| Compound | Symmetry | Case | Theory | Remark | Result |
|---|---|---|---|---|---|
| CdAg2GeTe2Se2 | #5 | N on the Se site (NSe), growth conditions giving the lowest defect formation energy | r2SCAN+rVV10 with HSE06 band edges | - | formation energy E_f of the defect with charge 0 for a Fermi level at the top of the valence band 3.25 eV; formation energy E_f of the defect with charge -1 for a Fermi level at the top of the valence band 3.35 eV |
| γ-Ca2SiO4 | #62 | La on the Ca site (LaCa), Wyckoff 4c, x = 0.22, y = 0.25, z = 0.49, in the chemical potential limit that most favors the defect | r2SCAN with HSE06 band edges | further charges may be stable | formation energy E_f of the defect with charge +1 for a Fermi level at the top of the valence band -3.95 eV |
| Zr3HfO8 | #1 | Cl on the O site (ClO), 1a site (0.34, 0.36, 0.4), most favorable growth conditions for the defect | r2SCAN with HSE06 band edges | - | formation energy E_f of the defect with charge +1 for a Fermi level at the top of the valence band -1.78 eV; formation energy E_f of the defect with charge 0 for a Fermi level at the top of the valence band 2.98 eV |
| Be3SrO4 | #190 | N on the O site (NO), at (0.33, 0, 0), Wyckoff 6g, synthesis conditions most conducive to this defect | r2SCAN with HSE06 band edges | - | formation energy E_f of the defect with charge +2 for a Fermi level at the top of the valence band -0.05 eV; formation energy E_f of the defect with charge +1 for a Fermi level at the top of the valence band 0.99 eV; formation energy E_f of the defect with charge 0 for a Fermi level at the top of the valence band 2.06 eV; formation energy E_f of the defect with charge -1 for a Fermi level at the top of the valence band 4.79 eV |
| 2H-CoAgO2 | - | C on the O site (CO), growth conditions giving the lowest defect formation energy | r2SCAN with HSE06 band edges | - | formation energy E_f of the defect with charge -1 for a Fermi level at the top of the valence band 7.55 eV; formation energy E_f of the defect with charge -2 for a Fermi level at the top of the valence band 9.98 eV |
| CaHfTi2O7 | P-1 | La on Ca's site, site 2i at 0.25 0.5 0.5, in the growth that favours it most | r2SCAN with HSE06 band edges | further charges may be stable | formation energy E_f of the defect with charge +1 for a Fermi level at the top of the valence band -3.76 eV |
| α-AgMgSb | - | antisite Ag on the Mg sublattice (AgMg), growth conditions giving the lowest defect formation energy | r2SCAN with HSE06 band edges | - | formation energy E_f of the defect with charge 0 for a Fermi level at the top of the valence band 0.35 eV; formation energy E_f of the defect with charge -1 for a Fermi level at the top of the valence band 0.36 eV |
| InCd2AgS4 | #121 | Y on the Cd site (YCd), growth conditions giving the lowest defect formation energy | r2SCAN+rVV10 with HSE06 band edges | - | formation energy E_f of the defect with charge +1 for a Fermi level at the top of the valence band 0.15 eV; formation energy E_f of the defect with charge 0 for a Fermi level at the top of the valence band 1.89 eV |
| Al3GaO6 | #148 | antisite Al on the Ga sublattice (AlGa), growth conditions giving the lowest defect formation energy | r2SCAN with HSE06 band edges | Its formation energy is below zero at every Fermi level, so either the crystal takes up this defect in bulk, or a competing phase that would limit it isn't listed | formation energy E_f of the defect with charge 0 for a Fermi level at the top of the valence band -0.18 eV; formation energy E_f of the defect with charge -2 for a Fermi level at the top of the valence band 14.03 eV |
| SrO2H2 | #62 | native Sr interstitial (Sr_i), growth conditions giving the lowest defect formation energy | r2SCAN with HSE06 band edges | further charges may be stable | formation energy E_f of the defect with charge +2 for a Fermi level at the top of the valence band -4.51 eV; formation energy E_f of the defect with charge 0 for a Fermi level at the top of the valence band 5.53 eV |
| InSiTe | #166 | Sb on the Te site (SbTe), growth conditions giving the lowest defect formation energy | r2SCAN+rVV10 with HSE06 band edges | - | formation energy E_f of the defect with charge 0 for a Fermi level at the top of the valence band 1.08 eV; formation energy E_f of the defect with charge -1 for a Fermi level at the top of the valence band 1.11 eV |
| Al4C2SeS | #82 | Al vacancy (VAl), growth conditions giving the lowest defect formation energy | r2SCAN with HSE06 band edges | - | formation energy E_f of the defect with charge +3 for a Fermi level at the top of the valence band 2.35 eV; formation energy E_f of the defect with charge +2 for a Fermi level at the top of the valence band 2.71 eV; formation energy E_f of the defect with charge +1 for a Fermi level at the top of the valence band 3.61 eV; formation energy E_f of the defect with charge 0 for a Fermi level at the top of the valence band 5.07 eV; formation energy E_f of the defect with charge -1 for a Fermi level at the top of the valence band 5.83 eV; formation energy E_f of the defect with charge -2 for a Fermi level at the top of the valence band 8.41 eV |